1. Al4AuCoY2 (Amm2): r²SCAN elastic constant (C11) 155 GPa, elastic constant (C12) 91.7 GPa, elastic constant (C13) 42.6 GPa, elastic constant (C22) 185 GPa, elastic constant (C23) 63.1 GPa, elastic constant (C33) 145 GPa